formula	symmetry	system	theory	remark	result
InIrO4 (100) surface	P2_1/c	terminated by a half-occupied layer of O over O and Ir	r2SCAN	-	vacuum work function 6.82 eV
ZrPdP	Pnma	-	r2SCAN	-	incompressibility 176 GPa
ScRh3(100)/ThGe(100) interface	-	-	r²SCAN+rVV10	-	W_sep 3.86 J m⁻²; shortest interatomic distance across the interface 2.41 Å; contact potential difference Φ(ScRh3) − Φ(ThGe) 1.15 eV
Mg4Ni (310) surface	I4/m	terminated by Mg over Mg and Ni	r2SCAN	-	displacement of surface magnesium atoms away from the middle of the slab -0.07 Å
SnGe2	P-3m1	-	HSE06	doubtful: it includes the strain energy of another functional's geometry	formation energy from the elements 0.05 eV/atom
Ba3Ag2Si2	C2/m	-	r2SCAN	-	barium 5d density of states at the Fermi energy per eV per barium atom 0.62; silver 4d density of states at the Fermi energy per eV per silver atom 0.050; silicon 3p density of states at the Fermi energy per eV per silicon atom 0.93
Ba2FeN2	C2/m	-	r²SCAN+U and HSE06	-	band center of the strongest IR absorption 502 1/cm; intensity of the strongest IR band 1045 km/mol; sum of infrared (IR) band intensities 4483 km/mol; highest polar longitudinal optical phonon frequency 627 1/cm
MnFe2O5	C2/c	-	r²SCAN+U	-	formation energy from the elements -1.74 eV/atom